DFT results

Am4Zr3TiO14 (R-3m)
functional: r²SCAN
unit cell volume (hexagonal axes): 884.4 Å³
number of atoms in the cell: 66
volume per atom: 13.40 Å³

Hg3SSeTe (P3m1)
functional: r²SCAN
conventional cell volume: 183.0 Å³
number of formula units Z: 1
volume per atom: 30.49 Å³

paraelectric LiNbO3 (R-3c)
functional: SevenNet-l3i5+D3(BJ) (machine-learned potential)
unit-cell volume (hexagonal axes): 326.9 Å³
number of formula units Z: 6
volume per atom: 10.90 Å³

rock salt TmN
functional: r²SCAN+D4
remark: not the ground state
volume of the conventional unit cell (Z = 4): 109.9 Å³